Calculated properties

AgZnSn (P63mc) was studied in GGA-PBEsol, where its density equals 7.229 g/cm^3, its mean NN distance equals 2.629 Å, its a equals 4.539 Å, its lattice parameter c equals 7.517 Å and its mean bond length between the Ag site and its 14 nearest neighbours equals 3.474 Å.

Within r²SCAN, Cu3Co13 (No. 38) is found to have a density of 9.15 g/cm^3, an E_hull (compound itself excluded from the hull) of 96 meV per atom, a crystal binding energy relative to isolated atoms of 4.47 eV/atom and a DOS at the Fermi level of 0.76 per eV per atom.

Al15Ga16Si2As31 (No. 160) was studied in r2SCANh, where its density equals 4.46 g/cm^3.

fluorite-type cobalt disilicide (No. 225) (+2% (001) biaxial strain) was studied in r²SCAN, where its density equals 5.006 g/cm^3, its mean NN distance equals 2.316 Å, its minimum distance from Co to its nearest neighbors equals 2.316 Å, its distance from cobalt to the furthest atom in its first coordination sphere equals 2.316 Å and its out-of-plane strain normal to (001) equals -2.220 %. In the lab, unstrained CoSi2 (Fm-3m) shows a density of 4.9 g/cm³ (300 K).

Within r²SCAN, stannite AZTS is found to have a density of 4.78 g/cm^3, an E_hull (compound itself excluded from the hull) of 20 meV per atom and a crystal binding energy relative to isolated atoms of 3.27 eV/atom. As measured, Ag2ZnSnS4 (pirquitasite, I-4) has a density of 4.822 g/cm³ (X-ray density, natural mineral).

Within r2SCAN+rVV10, InMg2CuS4 (No. 121) is found to have a density of 3.40 g/cm^3, an E_hull (compound itself excluded from the hull) of 44 meV per atom and a crystal binding energy relative to isolated atoms of 3.96 eV/atom.

Within r²SCAN, Sc4N3 (No. 12) is found to have a density of 3.97 g/cm^3, an E_hull (compound itself excluded from the hull) of 12 meV per atom, a crystal binding energy relative to isolated atoms of 6.23 eV/atom and a DOS at the Fermi level of 0.31 per eV per atom.

Within r²SCAN, HfCaBr6 (No. 162) is found to have a density of 3.92 g/cm^3, an E_hull (compound itself excluded from the hull) of 32 meV per atom and a crystal binding energy relative to isolated atoms of 3.90 eV/atom.

Within r²SCAN, Ti (Fm-3m) is found to have a density of 4.55 g/cm^3, a crystal binding energy relative to isolated atoms of 4.60 eV/atom and a DOS at the Fermi level of 1.426 per eV per atom. As measured, Ti (P63/mmc) has a density of 4540 kg/m³ (at STP) and a cohesive energy of 473 kJ/mol (298 K).

Within r²SCAN, a-Fe64Hf9B27 (remark: a learned potential made the glass) is found to have a density of 8.37 g/cm^3.

Within r²SCAN, Sn7GaV14Nb10H2 (No. 65) is found to have a density of 7.71 g/cm^3, an E_hull (compound itself excluded from the hull) of 51 meV per atom, a crystal binding energy relative to isolated atoms of 4.88 eV/atom and a DOS at the Fermi level of 0.56 per eV per atom.

amorphous 31.6In2O3·34.2ZnO·34.2ZrO2 was studied in r2SCAN+rVV10 (remark: a learned potential made the glass), where its density equals 6.108 g/cm^3, its tensile modulus equals 109.444 GPa, its average cation CN equals 5.415, its average distance between bonded atoms equals 2.111 Å and its E_form equals -2.281 eV/atom.

SnCsON (No. 61) was studied in r²SCAN, where its density equals 5.55 g/cm^3, its E_hull (compound itself excluded from the hull) equals 225 meV per atom and its crystal binding energy relative to isolated atoms equals 3.64 eV/atom.

amorphous 47.1Y2O3·52.9ZrO2 was studied in r2SCAN+rVV10 (remark: a learned potential made the glass), where its density equals 5.288 g/cm^3, its tensile modulus equals 123.272 GPa, its average cation CN equals 6.311, its average distance between bonded atoms equals 2.235 Å and its E_form equals -3.784 eV/atom.

C14H18Br4GeN2 (C2/m) was studied in r2SCAN+rVV10, where its density equals 2.32 g/cm^3.

Within r²SCAN, RuFeTaSi (No. 216) is found to have a density of 11.28 g/cm^3, an E_hull (compound itself excluded from the hull) of 115 meV per atom, a crystal binding energy relative to isolated atoms of 6.31 eV/atom and a DOS at the Fermi level of 0.33 per eV per atom.

Sn3TiO8 (No. 71) was studied in HSE, where its density equals 6.349 g/cm^3, its mean NN distance equals 1.996 Å, its a equals 6.268 Å, its b-axis length equals 6.656 Å, its lattice parameter c equals 6.670 Å and its average distance between Sn and its 6 nearest neighbours equals 2.055 Å.

IrIn6O12 (No. 148) was studied in r2SCAN+rVV10, where its density equals 7.73 g/cm^3, its E_hull (compound itself excluded from the hull) equals 17 meV per atom and its crystal binding energy relative to isolated atoms equals 4.68 eV/atom.

Within r²SCAN, Zn2CdO3 (No. 186) is found to have a density of 6.120 g/cm^3, a mean NN distance of 1.993 Å, an a of 3.324 Å, a lattice parameter c of 16.52 Å and a mean bond length between the Cd site and its 4 nearest neighbours of 2.161 Å.

Within r²SCAN, ZnSr2Ge (No. 11) is found to have a density of 4.37 g/cm^3, an E_hull (compound itself excluded from the hull) of 38 meV per atom and a crystal binding energy relative to isolated atoms of 2.74 eV/atom.

Rb3PbO (R-3m) was studied in r2SCAN+rVV10, where its density equals 5.05 g/cm^3, its E_hull (compound itself excluded from the hull) equals 96 meV per atom, its crystal binding energy relative to isolated atoms equals 2.40 eV/atom and its DOS at the Fermi level equals 0.05 per eV per atom.

Zr7B3 (P-6m2) was studied in r²SCAN, where its density equals 6.39 g/cm^3, its E_hull (compound itself excluded from the hull) equals 12 meV per atom, its crystal binding energy relative to isolated atoms equals 6.31 eV/atom and its DOS at the Fermi level equals 0.48 per eV per atom.

Within r²SCAN, ordered In0.5Al0.25Ga0.25Se (No. 121) is found to have a density of 5.177 g/cm^3, a mean NN distance of 2.556 Å, an a of 8.243 Å, a lattice parameter c of 6.063 Å, an average distance between Ga and its 4 nearest neighbours of 2.413 Å and an average distance between Al and its 4 nearest neighbours of 2.394 Å.

Hf3GeSi5 (Cmcm) was studied in r²SCAN, where its density equals 8.39 g/cm^3 and its DOS at the Fermi level equals 0.23 per eV per atom.